DFT (r2SCAN) predicts that AgCuIn₂Sn₂S₈ in Imm2, #44 has a hole mass (along a) of 1.2 m_e, a hole mass (along b) of 1.4 m_e and a hole mass (along c) of 1.7 m_e.

DFT (r2SCAN) predicts that Na₈P₈O₂₄·6H₂O in P1̄, #2 has a hole mass (at 26° from [10−1]) of 8.5 m_e and a hole mass (at 5° from [111]) of 18 m_e.

DFT (r2SCAN) gives Hf2ON2 in C2/c a hole mass (along [10−1]) of 1.3 m_e, a hole mass (along b) of 2.0 m_e and a hole mass (at 24° from [101]) of 3.0 m_e.

r2SCAN+U predicts that nickel niobate in C2/m, #12 has a hole mass (along b) of 0.81 m_e and a hole mass (at 2° from [101]) of 5.0 m_e.

r2SCAN+U gives CsV₂P₅O₁₆ in Pc, #7 a hole mass (along c) of 5.4 m_e and a hole mass (along b) of 27 m_e.

r2SCAN+U predicts that Co3Ti(PO4)4 in Pm has a hole mass (along a) of 8.0 m_e and a hole mass (along b) of 23 m_e.

r2SCAN+U predicts that CuMnP₂O₇ in C2, #5 has a hole mass (along b) of 4.9 m_e, a hole mass (at 13° from [101]) of 12 m_e and a hole mass (at 10° from [10−1]) of 33 m_e.

DFT (r2SCAN) gives PbAl4O7 in Pmn21 a hole mass (along b) of 1.9 m_e, a hole mass (along c) of 3.1 m_e and a hole mass (along a) of 5.2 m_e.

DFT (r2SCAN) gives Nd3O3(PO4) in C2/m a hole mass (at 18° from the normal to the ab plane) of 2.6 m_e and a hole mass (at 18° from a) of 3.5 m_e.

r2SCAN+U predicts that Tl₃Cd₂NiF₉ in P3̄m1, #164 has a hole mass (in the ab plane) of 2.6 m_e and a hole mass (along c) of 3.6 m_e.

r2SCAN+rVV10 gives Rb2LiBaCl5 in Cmc21 a hole mass (along b) of 1.5 m_e, a hole mass (along a) of 6.5 m_e and a hole mass (along c) of 7.3 m_e.

r2SCAN+U predicts that SrNiP2O7 in P21/c has a hole mass (normal to the bc plane) of 27 m_e.

r2SCAN+rVV10 gives HgTcO₄F in C2/m, #12 a hole mass (at 18° from the normal to the bc plane) of 1.3 m_e, a hole mass (along b) of 4.7 m_e and a hole mass (at 18° from c) of 7.9 m_e.

DFT (r2SCAN) predicts that BaPdF4 in Fddd has a hole mass (along c) of 7.6 m_e, a hole mass (along a) of 18 m_e and a hole mass (along b) of 29 m_e.

r2SCAN+rVV10 predicts that Rb₂NaInBr₆ in I4/m, #87 has a hole mass (in the ab plane) of 3.9 m_e and a hole mass (along c) of 1.4 m_e.

r2SCAN+rVV10 gives Cs₂RbInO₃ in C2/m, #12 a hole mass (at 14° from [10−1]) of 4.1 m_e, a hole mass (along b) of 5.4 m_e and a hole mass (at 16° from [101]) of 9.4 m_e.

r2SCAN+rVV10 predicts that magnesium nitrate in P3̄m1, #164 has a hole mass (in the ab plane) of 1.6 m_e and a hole mass (along c) of 9.5 m_e.

r2SCAN+rVV10 predicts that NaPb₂NpBr₈ in P2/m, #10 has a hole mass (at 9° from [101]) of 3.1 m_e and a hole mass (at 12° from [10−1]) of 28 m_e.

r2SCAN+U+rVV10 gives RbLiFe2I8 in P-3 a hole mass (in the ab plane) of 3.4 m_e and a hole mass (along c) of 2.6 m_e.

r2SCAN+rVV10 gives Tl₃YPu₂Te₆ in C2/m, #12 a hole mass (at 6° from the normal to the ab plane) of 0.50 m_e, a hole mass (along b) of 0.67 m_e and a hole mass (at 6° from a) of 0.76 m_e.

DFT (r2SCAN) gives LiHfSbS₄ in Imma, #74 a hole mass (along c) of 0.25 m_e, a hole mass (along a) of 0.47 m_e and a hole mass (along b) of 0.64 m_e.

r2SCAN+rVV10 gives Cs₂P₂Se₆ in Immm, #71 a hole mass (along a) of 0.52 m_e, a hole mass (along c) of 1.1 m_e and a hole mass (along b) of 8.1 m_e.

DFT (r2SCAN) gives Na₄CoIr₃S₈ in R3̄m, #166 a hole mass (in the ab plane) of 1.6 m_e and a hole mass (along c) of 1.4 m_e.

r2SCAN+U predicts that BiFeF₆ in R3̄, #148 has a hole mass (in the ab plane) of 1.4 m_e and a hole mass (along c) of 1.4 m_e.